Simulation summary

| Formula | Space group | Theory | Remark | Result |
|---|---|---|---|---|
| Na2Ag2SeTe | P4mm | PBEsol | - | unit-cell volume 138.0 Å³; number of formula units Z 1 |
| ZnHgFeCr | P4mm | SevenNet-0 (machine-learned potential) | not the ground state | unit-cell volume 58.93 Å³; number of formula units Z 1 |
| 4Hb-TaSe2 | P63/mmc | PBE+D3(BJ) | - | unit-cell volume 250.6 Å³; number of formula units Z 4 |
| Zn3Au9Sr2 | C222 | r2SCAN+rVV10 | - | unit-cell volume (Z = 2) 532.0 Å³ |
| CuZnHf4 | P4/mmm | LAK | - | unit-cell volume (6 atoms) 118.9 Å³; volume per atom 19.82 Å³ |
| SnHgAgCuTe4 | I-4 | BEEF-vdW | - | unit-cell volume 546.0 Å³; number of atoms in the cell 16 |
| BaP4 | P21/c | r²SCAN | - | unit-cell volume (Z = 2) 278.2 Å³ |
| Ag2ZnC2O6 | P-3 | r2SCAN+rVV10 | - | unit-cell volume 128.8 Å³; number of formula units Z 1 |
| TaCsF6 | Fm-3m | PBEsol | - | unit-cell volume (Z = 4) 927.1 Å³ |
| CuFe4Hf | F-43m | PBEsol | - | unit-cell volume (24 atoms) 296.1 Å³ |
| TaCs2Cl4I2 | I4/mmm | HSE06 | - | unit-cell volume (Z = 2) 673.7 Å³ |
| Mg2NaAlTe4 | I-42m | r²SCAN | - | unit-cell volume 544.1 Å³; number of formula units Z 2 |
| Nb3CN2 | Amm2 | PET-OMAD-S (machine-learned potential) | - | unit-cell volume 138.1 Å³; number of atoms in the cell 12 |
| VNiLa2O6 | R-3 | CHGNet 0.3.0 (machine-learned potential) | not the ground state | unit-cell volume (hexagonal axes) 366.0 Å³; number of formula units Z 3; volume per atom 12.20 Å³ |
| Ga3Sc2La | P4/mmm | PBEsol | - | unit-cell volume (6 atoms) 122.5 Å³ |
| rutile GeO2 | P42/mnm | MACE-MPA-0 (machine-learned potential) | - | unit-cell volume (Z = 2) 58.37 Å³ |
| CaLa2Co2 | P2/m | MACE-MPA-0 (machine-learned potential) | doubtful: it relaxed to a cell whose proportions differ from the given one's by over 8% | unit-cell volume (Z = 1) 134.5 Å³; volume per atom 26.91 Å³ |
| Nb3TaS8 | C2/m | vdW-DF3-opt2 | - | unit-cell volume (24 atoms) 453.3 Å³ |
| InZr2Mg | Fm-3m | r2SCAN-L | - | unit-cell volume (16 atoms) 348.7 Å³; volume per atom 21.80 Å³ |
| α-cristobalite SiO2 | P41212 | MACE-MPA-0 (machine-learned potential) | - | unit-cell volume (12 atoms) 186.1 Å³ |
| PbGeTeO6 | P312 | r²SCAN | - | unit-cell volume (9 atoms) 123.6 Å³; volume per atom 13.73 Å³ |
| CaZrPb2O6 | F-43m | LDA | - | unit-cell volume 568.9 Å³; number of formula units Z 4 |
| GaB4N3As2 | R3m | PBEsol | - | unit-cell volume (hexagonal axes) 302.7 Å³; number of atoms in the cell 30 |
| Mg2CrV2O6 | C2 | r2SCAN+rVV10 | - | unit-cell volume (Z = 2) 215.8 Å³ |